Formula  Space group  System  Functional  Remark  Result
β-silicon nitride  -  Hf_i migration, q=+2, unpaired electrons: 2  r2SCAN meta-GGA  this method missed its lab check  [0 0 1] migration barrier 0.63 eV
Si  -  Zn migration by the interstitial mechanism, diamond-cubic, charge +2  r2SCAN meta-GGA  -  E_mig for diffusion in three dimensions 0.36 eV
HfO2  P21/c  F migration by the interstitial mechanism, monoclinic, charge -1  HSE06 hybrid DFT  -  migration energy in the (1 0 0) plane 1.48 eV